[PBEsol] BaMgCd (No. 187) (remark: without LO-TO splitting): top zone-centre optical mode = 182 1/cm